Simulation summary

Task: estimate the DFT (r2SCAN) result for BaFeAsO [P4/nmm].
Answer: volume 22.5 Å^3/atom

Task: estimate the rVV10 result for orthorhombic bromine monochloride [Cmcm] (remark: doubtful: it relaxed to a cell whose proportions differ from the given one's by over 8%).
Answer: volume 28.4 Å^3/atom

Q: What does MACE-MPA-0 (machine-learned potential) give for orthorhombic TaSiC2 [Pmn21]?
A: The volume is 12.2 Å^3/atom.

Q: What does optB88-vdW give for Ge3Si [P-4m2]?
A: The volume is 23.2 Å^3/atom.

Q: What does DFT (r2SCAN) give for monoclinic ZrInF5 [C2/c]?
A: The volume is 18.4 Å^3/atom.

Task: estimate the DFT (r2SCAN) result for tetragonal AgCuMg4 [I422].
Answer: volume 19.1 Å^3/atom

Task: estimate the r²SCAN+U result for NiTiTaO6 [P42nm].
Answer: volume 10.6 Å^3/atom

Q: What does r²SCAN+D3(BJ) give for monoclinic BiScSb2Se2Te4 [Pm]?
A: The volume is 30.9 Å^3/atom.